First-principles data

formula  symmetry  system  method  remark  result
TbTeI  Pmmn  -  HSE06  4f levels left out  theoretical band-gap energy 2.00 eV
Ba(N₃)₂  P2₁/m  substitutional silicon on the nitrogen site (Si(N)), 2e site (0.35, 0.25, 0.89)  HSE06  -  transition level ε(3+/2+) measured from the VBM 1.29 eV; transition level ε(3+/2+) measured down from the CBM 3.80 eV; transition level ε(2+/1+) measured from the VBM 1.96 eV; transition level ε(2+/1+) measured down from the CBM 3.13 eV; transition level ε(1+/0) measured from the VBM 2.02 eV; transition level ε(1+/0) measured down from the CBM 3.08 eV
Y4GaC2Bi  P-6m2  -  r²SCAN  -  first-neighbor distance r(Y–C) 2.45 Å; first-neighbor distance r(Y–Ga) 3.18 Å; first-neighbor distance r(Y–Bi) 3.38 Å
Fe₁₁O₁₆  Cm  -  r2SCAN+U  -  modulus of elasticity in shear 61 GPa; E-modulus 161 GPa
Sr₅AgO₆  C2/m  -  r²SCAN  -  splitting between the top valence band and the next same-spin band 0.13 eV
TaRu₅Si₄  P4/mmm  -  LDA  -  density of states within about 0.2 eV of the Fermi energy 0.378 states/eV per atom
Ba₆Ge₂NF  P2₁/c  -  r2SCAN+rVV10  -  single-crystal elastic constant C46 0.3 GPa
Si₁₋ₓGeₓ (x = 0.9375)/Si₁₋ₓGeₓ (x = 0.5) grown on Ge(001)  -  -  HSE06 + spin-orbit coupling  -  CBO (Si₀.₅Ge₀.₅ relative to Si₀.₀₆₂₅Ge₀.₉₃₇₅) -0.341 eV; VBO (Si₀.₀₆₂₅Ge₀.₉₃₇₅ relative to Si₀.₅Ge₀.₅) 0.248 eV; theoretical Eg(Si₀.₀₆₂₅Ge₀.₉₃₇₅) 0.760 eV; theoretical Eg(Si₀.₅Ge₀.₅) 0.668 eV
LiBi3O4Br2  Amm2  -  r2SCAN shifted to the HSE06 gap + spin-orbit coupling  -  real part of the refractive index for E ∥ a at 589 nm 2.47; refractive index nb at 589 nm 2.48; c-axis refractive index at 589 nm 2.29
LaScAl₂  P4/mmm  -  r²SCAN  -  optical dielectric constant (real part, 633 nm) -4.7; Im(ε) at 633 nm 27
LuBiSe₃  R3m  -  r2SCAN+rVV10  -  energy above hull (E_hull) 37 meV atom⁻¹; cohesive energy Ec 4.28 eV per atom; mass density 7.45 g cm⁻³; formation enthalpy with spin-orbit coupling -1.179 eV per atom
ilmenite-type LiAsO₃  R3̄  -  r²SCAN  without LO-TO splitting  maximum zone-center phonon frequency (no LO-TO splitting) 742 1/cm
Rb₂Cd₅As₄  Cmcm  -  r2SCAN+rVV10  -  electron m* (∥ a) 0.033 m_0; me*[010] 0.039 m_0; me*[001] 0.048 m_0
Cs₃NpO₄(OH)₂·3H₂O  C2/c  -  r²SCAN  -  Vzz at the Np nucleus -63.7 ×10²¹ V/m²; asymmetry parameter of the electric field gradient at Np 0.34
ScMn₂Pd₅  I4/mmm  -  r²SCAN  -  atomic volume 15.3 A^3/atom
SrSnVF₆  P3̄1c  -  r2SCAN + spin-orbit coupling  -  magnetic anisotropy constant K 0.010 MJ/m³; magnetic polarization J (spin only) 0.24 T
BaMgSn  Pnma  -  r²SCAN  -  enthalpy of formation -0.67 eV per atom
La4YIn5  P4/mmm  -  r²SCAN  -  ρ × λ (worst axis) 57.6 ×10⁻¹⁶ Ω m²
Ti₂TaZn  P4/mmm  -  r²SCAN  -  Ti-site μ_spin magnitude (incl. SOC) 0.64 μ_B; net spin magnetisation including spin-orbit coupling 1.48 μB per formula unit
BaRhO3  Pnma  double counting: following, bands: r2scan, kelvin: 600  r2SCAN+DMFT at 600 K  -  magnetic-ion share of the DMFT DOS at the gap edge where that share is smaller (0 if gapless or if a wide band sets the gap) 0.00 %
CuBO₂  I4̄2d  -  PBEsol  without LO-TO splitting  maximum zone-center phonon frequency (no LO-TO splitting) 916 1/cm
Ag₃Cd₂PuO₆  C2/m  -  r²SCAN  -  splitting between the top valence band and the next same-spin band 0.07 eV
Cs₂TlSbF₆  R3  -  r²SCAN  -  me* 0.80 m_0
BaMgSiO₄  P6₃  -  r²SCAN  -  no 1.672; refractive index nc (E ∥ c) 1.673